DFT results

SrAu4Zn2 (I4/mmm) was studied in DFT (r2SCAN), where its unscreened plasma energy of the conduction electrons equals 5.46 eV, its minimum principal-axis bare plasma energy ħω_p,min equals 5.38 eV, its −Re(ε)/Im(ε) at a wavelength of 633 nm equals 0.49, its solar absorptivity of the opaque material equals 32 %, its daylight transmittance of a 10 nm film equals 21 % and its spectral width of the hyperbolic regime equals 0.00 eV.
Within r2SCAN+U, Sr2ZnCoO4 (P2_1/m) is found to have a density of 5.49 g/cm³ and an E_hull (compound itself excluded from the hull) of -1 meV atom⁻¹.
Within DFT (r2SCAN), V2ZnGa (P4/mmm) is found to have an avg. Bader charge (V) of 0.63 e, an avg. Bader charge (Zn) of -0.57 e and an avg. Bader charge (Ga) of -0.69 e.
CaUNbO6 (P-31c) was studied in r2SCAN+U shifted to the HSE06 gap, where its n_⊥c (λ = 589 nm) equals 2.19 and its index of refraction along c at a wavelength of 589 nm equals 1.93.
Within hybrid DFT (HSE06), MgAl4O7 (C2/c) is found to have a computed band gap E_g of 6.17 eV.
Ra6AgS5 (P-3m1) was studied in r2SCAN+rVV10, where its density equals 6.12 g/cm³, its E_hull (compound itself excluded from the hull) equals 54 meV atom⁻¹, its E_coh per atom equals 4.27 eV atom⁻¹ and its DOS(E_F) equals 0.29 per eV per atom.
Ag4OF2 (I4/mmm) was studied in DFT (r2SCAN), where its Im ε_inter at ħω = 0.5 eV equals 0.00, its Im ε_inter at ħω = 0.75 eV equals 0.00, its Im ε_inter at ħω = 1 eV equals 0.00, its Im ε_inter at ħω = 1.25 eV equals 0.00, its Im ε_inter at ħω = 1.5 eV equals 0.04 and its Im ε_inter at ħω = 2 eV equals 1.9.
Cr3V(PO4)6 (P1) was studied in r2SCAN+U, where its avg. Bader charge (Cr) equals 2.25 e, its avg. Bader charge (V) equals 2.51 e, its avg. Bader charge (P) equals 3.91 e and its avg. Bader charge (O) equals -1.36 e.
Ca3Cu4Zn4 (I-43m) was studied in DFT (r2SCAN), where its density equals 5.08 g/cm³, its E_hull (compound itself excluded from the hull) equals 27 meV atom⁻¹, its E_coh per atom equals 2.72 eV atom⁻¹ and its DOS(E_F) equals 0.37 per eV per atom.
Ni3Ir2Pt2 (C2/m) was studied in DFT (r2SCAN), where its occupation n_3d per Ni atom equals 8.7, its band center ε_3d − E_F of occupied Ni states equals -2.19 eV, its occupation n_5d per Ir atom equals 7.9, its band center ε_5d − E_F of occupied Ir states equals -3.55 eV, its occupation n_5d per Pt atom equals 8.9 and its band center ε_5d − E_F of occupied Pt states equals -3.99 eV.
Li2ThTe3 (C2/m) was studied in r2SCAN+rVV10 shifted to the HSE06 gap, where its long-wavelength refractive index equals 2.79, its clamped-ion dielectric permittivity ε(∞) equals 7.81, its real refractive index (589 nm) equals 3.25, its birefringence Δn at long wavelengths equals 0.077, its birefringence at 589 nm equals 0.108 and its direct absorption onset at α = 1 μm⁻¹ equals 2.36 eV.
Within DFT (r2SCAN), BaSbF7 (P2_1/c) is found to have an E_hull of 67 meV atom⁻¹, an E_coh per atom of 4.26 eV atom⁻¹, a density of 4.69 g/cm³ and a SOC-corrected formation energy of -3.065 eV atom⁻¹.